DFT results

CaAg₄Al₄ (space group I4/m)
functional: DFT (r2SCAN)
energy above the hull (EAH): 88 meV/atom
cohesive energy of the solid: 3.24 eV/atom
N(EF): 0.18 per eV per atom
Sommerfeld parameter γ from the bare DOS at EF: 3.78 mJ/(mol K²)
volumetric mass density: 5.18 g/cm³

MgAg₅Ga₆ (space group C2/m)
functional: DFT (r2SCAN)
energy above the hull (EAH): 60 meV/atom
cohesive energy of the solid: 2.75 eV/atom
N(EF): 0.30 per eV per atom
Sommerfeld parameter γ from the bare DOS at EF: 8.5 mJ/(mol K²)
volumetric mass density: 7.88 g/cm³

Eu3GdAl8 (space group R3m)
functional: DFT (r2SCAN)
energy above the hull (EAH): 6 meV/atom
cohesive energy of the solid: 3.74 eV/atom
N(EF): 0.59 per eV per atom
Sommerfeld parameter γ from the bare DOS at EF: 16.7 mJ/(mol K²)
volumetric mass density: 5.38 g/cm³

LaRuGe₃ (space group I4mm)
functional: DFT (r2SCAN)
energy above the hull (EAH): 0.0 meV/atom
cohesive energy of the solid: 5.03 eV/atom
N(EF): 0.39 per eV per atom
Sommerfeld parameter γ from the bare DOS at EF: 4.55 mJ/(mol K²)
volumetric mass density: 7.63 g/cm³

Li₄RhCuSn₂ (space group P4̄m2)
functional: DFT (r2SCAN)
energy above the hull (EAH): 18 meV/atom
cohesive energy of the solid: 3.18 eV/atom
N(EF): 0.34 per eV per atom
Sommerfeld parameter γ from the bare DOS at EF: 6.48 mJ/(mol K²)
volumetric mass density: 5.85 g/cm³
formation energy per atom including spin-orbit coupling: -0.410 eV/atom

famatinite-type Cu₃SbSe₄
functional: DFT (r2SCAN)
energy above the hull (EAH): 0.0 meV/atom
cohesive energy of the solid: 3.28 eV/atom
N(EF): 0.24 per eV per atom
Sommerfeld parameter γ from the bare DOS at EF: 4.48 mJ/(mol K²)
volumetric mass density: 5.76 g/cm³
formation energy per atom including spin-orbit coupling: -0.231 eV/atom
experiment: density = 6 g/cm³ (298 K, pycnometric), formation enthalpy = -178.6 kJ/mol (298 K, EMF)

YPt₃Si (space group I4mm)
functional: DFT (r2SCAN)
energy above the hull (EAH): 0.0 meV/atom
cohesive energy of the solid: 6.33 eV/atom
N(EF): 0.44 per eV per atom
Sommerfeld parameter γ from the bare DOS at EF: 5.15 mJ/(mol K²)
volumetric mass density: 13.26 g/cm³
formation energy per atom including spin-orbit coupling: -1.140 eV/atom

Sc2Zr2CBi2 (space group I4/mmm)
functional: DFT (r2SCAN)
energy above the hull (EAH): 114 meV/atom
cohesive energy of the solid: 5.21 eV/atom
N(EF): 0.73 per eV per atom
Sommerfeld parameter γ from the bare DOS at EF: 12.11 mJ/(mol K²)
volumetric mass density: 7.50 g/cm³
formation energy per atom including spin-orbit coupling: -0.669 eV/atom

W₂OsB₂ (space group Pnnm)
functional: DFT (r2SCAN)
energy above the hull (EAH): 35 meV/atom
cohesive energy of the solid: 7.56 eV/atom
N(EF): 0.48 per eV per atom
Sommerfeld parameter γ from the bare DOS at EF: 5.60 mJ/(mol K²)
volumetric mass density: 17.25 g/cm³
formation energy per atom including spin-orbit coupling: -0.250 eV/atom

Sr₂Eu₂SnF₁₀ (space group I4/mmm)
functional: DFT (r2SCAN)
energy above the hull (EAH): 118 meV/atom
cohesive energy of the solid: 5.12 eV/atom
N(EF): 0.22 per eV per atom
Sommerfeld parameter γ from the bare DOS at EF: 7.7 mJ/(mol K²)
volumetric mass density: 5.35 g/cm³
formation energy per atom including spin-orbit coupling: -3.784 eV/atom

Ca₂Sc₃Sb₄ (space group P2₁/c)
functional: r²SCAN+rVV10
energy above the hull (EAH): 3 meV/atom
cohesive energy of the solid: 4.29 eV/atom
N(EF): 0.45 per eV per atom
Sommerfeld parameter γ from the bare DOS at EF: 9.54 mJ/(mol K²)
volumetric mass density: 5.04 g/cm³
formation energy per atom including spin-orbit coupling: -1.151 eV/atom

Y₆FePd₂ (space group P2₁/c)
functional: DFT (r2SCAN)
energy above the hull (EAH): 125 meV/atom
cohesive energy of the solid: 4.48 eV/atom
N(EF): 0.79 per eV per atom
Sommerfeld parameter γ from the bare DOS at EF: 16.83 mJ/(mol K²)
volumetric mass density: 5.63 g/cm³

CrPd₄CuGa₂ (space group P4/mmm)
functional: DFT (r2SCAN)
energy above the hull (EAH): 38 meV/atom
cohesive energy of the solid: 4.13 eV/atom
N(EF): 0.27 per eV per atom
Sommerfeld parameter γ from the bare DOS at EF: 5.12 mJ/(mol K²)
volumetric mass density: 9.96 g/cm³

TiCuGeAs (space group P4/nmm)
functional: DFT (r2SCAN)
energy above the hull (EAH): 72 meV/atom
cohesive energy of the solid: 4.29 eV/atom
N(EF): 0.21 per eV per atom
Sommerfeld parameter γ from the bare DOS at EF: 2.00 mJ/(mol K²)
volumetric mass density: 7.09 g/cm³

ScRh2Bi (space group Fm-3m)
functional: DFT (r2SCAN)
energy above the hull (EAH): 115 meV/atom
cohesive energy of the solid: 4.87 eV/atom
N(EF): 1.30 per eV per atom
Sommerfeld parameter γ from the bare DOS at EF: 12.24 mJ/(mol K²)
volumetric mass density: 10.89 g/cm³
formation energy per atom including spin-orbit coupling: -0.514 eV/atom

Ta₃FeRu₂ (space group P4/mmm)
functional: DFT (r2SCAN)
energy above the hull (EAH): 32 meV/atom
cohesive energy of the solid: 7.14 eV/atom
N(EF): 0.53 per eV per atom
Sommerfeld parameter γ from the bare DOS at EF: 7.56 mJ/(mol K²)
volumetric mass density: 14.45 g/cm³
formation energy per atom including spin-orbit coupling: -0.303 eV/atom